Calculated properties

At the r²SCAN+rVV10 level, LiBaAs (lithium barium arsenide) (P-6m2) (at a temperature of 300 K) shows an a-axis κph within one 100 nm crystallite of 2.7 W/mK, a κL ∥ b (within one 100 nm grain) of 2.7 W/mK and a lattice contribution to the thermal conductivity along c within one grain of size 100 nm of 3.2 W/mK. At the r²SCAN level, PbLa₃VO₈ (lead lanthanum vanadium oxide) (Cmcm) (at a temperature of 600 K) shows an a-axis κph within one 100 nm crystallite of 1.6 W/mK, a κL ∥ b (within one 100 nm grain) of 0.79 W/mK and a lattice contribution to the thermal conductivity along c within one grain of size 100 nm of 1.5 W/mK.